At the rMS-RPBEl level, Hf4GaGe (space group P4/nbm, no. 125) (1 + 1 superlattice) shows an electronic density of states near the Fermi level (within about 0.4 eV) of 0.726 states/eV per atom.
At the LDA level, a neutral Pd vacancy (V_Pd) in AuCu3-type YPd3 (32-atom cell) shows an electronic density of states near the Fermi level (within about 0.4 eV) of 0.543 states/eV per atom.
According to BEEF-vdW, Ca2Cu3ZnGe4 (space group P-4m2, no. 115) has an electronic density of states near the Fermi level (within about 0.4 eV) of 0.327 states/eV per atom.
At the LDA level, Sr2YScPt4Zn2 (space group C222, no. 21) shows an electronic density of states near the Fermi level (within about 0.4 eV) of 0.517 states/eV per atom.
At the SG4 level, a Sn dopant on a Ga site (Sn_Ga) in BaAu2GaGe (space group Cmme, no. 67) (1 in 6) shows an electronic density of states near the Fermi level (within about 0.4 eV) of 0.487 states/eV per atom.
According to MN12-L, a neutral Si self-interstitial (Si_i) in MgRuSi4 (space group Fmmm, no. 69) (24-atom cell) (remark: doubtful: the cell, or its vacuum, may be too small for this result) has an electronic density of states near the Fermi level (within about 0.4 eV) of 0.179 states/eV per atom.
According to mBEEF, a neutral Sn vacancy (V_Sn) (next to 2 Ag, 1 Au and 3 Pd) in Pd2AuAgSn4 (space group P2/m, no. 10) (32-atom cell) has an electronic density of states near the Fermi level (within about 0.4 eV) of 0.398 states/eV per atom.
According to r2SCAN+SOC, a Hf dopant on an Au site (Hf_Au) in TiAu4 (space group I4/m, no. 87) (6.25% Hf) has an electronic density of states near the Fermi level (within about 0.4 eV) of 0.653 states/eV per atom.
At the optB88-vdW level, HfZr4Ag (space group P4/mmm, no. 123) shows an electronic density of states near the Fermi level (within about 0.4 eV) of 1.116 states/eV per atom.
According to PBEsol, Y3Cu4Ge4 (space group Immm) (remark: doubtful: the average over energy may be far from the value at the Fermi level itself, and can even change the other way) has an electronic density of states near the Fermi level (within about 0.4 eV) of 0.241 states/eV per atom.
According to r2SCAN, a neutral Ni vacancy (V_Ni) (next to 6 Fe and 6 Ni) in Fe2Ni7 (space group P-31m, no. 162) (27-atom cell) has an electronic density of states near the Fermi level (within about 0.4 eV) of 0.897 states/eV per atom, a spin polarisation in the vicinity of the Fermi level of -64.48 %, a total spin magnetic moment of the cell of 31.34 μ_B and a largest atomic spin magnetic moment of 3.051 μ_B.
According to HSE06, Ca2RuZn3 (space group R-3m, no. 166) has an electronic density of states near the Fermi level (within about 0.4 eV) of 0.406 states/eV per atom.
At the r2SCAN+SOC level, a Ga dopant on a B site (Ga_B) (7-fold site) in NiB4 (space group R-3m, no. 166) (1 in 52) shows an electronic density of states near the Fermi level (within about 0.4 eV) of 0.158 states/eV per atom.
According to r2SCAN+D3(BJ)-ATM, a neutral Pt-on-Rh antisite defect (Pt_Rh) (next to 3 Ga, 1 Pt and 8 Rh) in Rh6PtGa (space group C2/m, no. 12) (32-atom cell) has an electronic density of states near the Fermi level (within about 0.4 eV) of 1.158 states/eV per atom.
At the PBEsol level, Sc4SbBi3 (space group P2/c, no. 13) shows an electronic density of states near the Fermi level (within about 0.4 eV) of 0.222 states/eV per atom.
At the MS2 level, AlB2-type zirconium diboride shows an electronic density of states near the Fermi level (within about 0.4 eV) of 0.103 states/eV per atom.
At the LDA level, Ba2Rh4Ge2AsP (space group Amm2, no. 38) shows an electronic density of states near the Fermi level (within about 0.4 eV) of 0.502 states/eV per atom.
At the HSE06 level, indium monosulfide (space group Fm-3m, no. 225) shows an electronic density of states near the Fermi level (within about 0.4 eV) of 0.389 states/eV per atom.
At the r2SCAN level, a neutral Pd-on-Au antisite in Sc4PdAu2Ga (space group R-3m) (32-atom cell) shows an electronic density of states near the Fermi level (within about 0.4 eV) of 0.638 states/eV per atom.
According to LDA, a W dopant on a Nb site (W_Nb) in HfNbMn2 (space group P4/mmm, no. 123) (1 in 8) has an electronic density of states near the Fermi level (within about 0.4 eV) of 0.843 states/eV per atom, a total spin magnetic moment of the cell of 0.050 μ_B and a largest atomic spin magnetic moment of 0.005 μ_B.
According to PBEsol, TiZr6Bi (space group P3) has an electronic density of states near the Fermi level (within about 0.4 eV) of 1.392 states/eV per atom and a relative energy E_rel (reference: Pm-3 ordering) of -16.07 meV/atom.
At the r2SCAN level, AgAu2InBi2 (space group P-4m2, no. 115) shows an electronic density of states near the Fermi level (within about 0.4 eV) of 0.366 states/eV per atom.
According to vdW-DF-cx, a Ru dopant on an Al site (Ru_Al) in CsCl-type iron monoaluminide (1 in 16) has an electronic density of states near the Fermi level (within about 0.4 eV) of 1.175 states/eV per atom, a spin polarisation in the vicinity of the Fermi level of -40.14 % and a largest atomic spin magnetic moment of 0.653 μ_B.
At the PBEsol level, Pt8LiCu23 (space group P4/mmm, no. 123) shows an electronic density of states near the Fermi level (within about 0.4 eV) of 0.480 states/eV per atom.